Computed values

r2SCAN predicts that In5P2As3 (C2) has a volume of the conventional unit cell of 546.6 Å³, a number of atoms in the cell of 20 and a volume per atom of 27.33 Å³.

PBEsol gives SrSnSSe (Pmm2) a unit cell volume (4 atoms) of 109.3 Å³.

LDA gives PbGe$_{3}$ (P3m1) a cell volume V of 203.5 Å³ and a number of atoms in the cell of 8.

r²SCAN+rVV10 gives CsScS$_{2}$ (R3m) a unit-cell volume (hexagonal axes, 12 atoms) of 306.7 Å³.

r2SCAN gives BaSr$_{2}$CdTe$_{4}$ (Cmmm) a unit cell volume of 586.9 Å³ and a number of formula units Z of 2.

r2SCAN gives Cu$_{2}$CdSiSe$_{3}$S (Cm) a unit-cell volume (Z = 2) of 344.2 Å³.

PET-MAD-S 1.6+D3(BJ) (machine-learned potential) gives trigonal tellurium a unit-cell volume (3 atoms) of 104.7 Å³.

r2SCAN gives CePdGa6 (P4/mmm) a conventional cell volume (8 atoms) of 147.4 Å³ and a volume per atom of 18.43 Å³.

r2SCAN gives LaPd$_{2}$Bi (Pmmn) a unit cell volume (Z = 2) of 184.1 Å³.

HSE06 predicts that Cs2LiAlCl6 (Fm-3m) has a unit cell volume of 1044 Å³, a number of atoms in the cell of 40 and a volume per atom of 26.09 Å³.

PBEsol gives PbSi$_{7}$ (P3m1) a unit-cell volume (Z = 1) of 175.4 Å³ and a volume per atom of 21.93 Å³.

PBEsol gives CoNi$_{2}$Pt (P2/m) a unit-cell volume (4 atoms) of 47.09 Å³.

PET-OMAD-S (machine-learned potential) predicts that SrCaPd$_{2}$Cd$_{4}$Si$_{2}$ (C2) has a unit cell volume of 420.9 Å³, a number of formula units Z of 2 and a volume per atom of 21.05 Å³.

r2SCAN gives ScGe3N5 (Pnma) a conventional cell volume (36 atoms) of 451.8 Å³.

r2SCAN predicts that Ti$_{2}$MoRh (Fm$\bar{3}$m) has a volume of the conventional unit cell of 240.6 Å³ and a number of atoms in the cell of 16.

r2SCAN predicts that ZrSi2N4 (R3m) has a unit cell volume (hexagonal axes, Z = 6) of 439.7 Å³ and a volume per atom of 10.47 Å³.

PBEsol gives MnFeCo$_{16}$ (C2/m) a volume of the unit cell of 380.7 Å³ and a number of atoms in the cell of 36.

r²SCAN+U predicts that diaspore-type Fe(OH)F has a volume of the unit cell (16 atoms) of 158.6 Å³.

PBE+D3(BJ) predicts that ZrReS$_{2}$Te$_{2}$ (P$\bar{6}$m2) has a unit cell volume of 133.8 Å³ and a number of formula units Z of 1.

r2SCAN gives CoWP (Pnma) a unit-cell volume (12 atoms) of 143.5 Å³.

PBE predicts that Ge$_{2}$Ga$_{2}$Te$_{5}$ (Cm) has a unit cell volume (Z = 2) of 519.5 Å³.

r²SCAN+rVV10 gives Tl$_{5}$ICl$_{8}$ (I$\bar{4}$) a volume of the conventional unit cell of 834.1 Å³ and a number of formula units Z of 2.

r2SCAN gives CaHfNbIr2 (I-4m2) a conventional cell volume (Z = 2) of 212.3 Å³.

PET-OMAD-S (machine-learned potential) predicts that ordered BaZr$_{0.5}$Ti$_{0.5}$Se$_{3}$ (P$\bar{3}$m1) has a unit cell volume of 260.9 Å³, a number of atoms in the cell of 10 and a volume per atom of 26.09 Å³.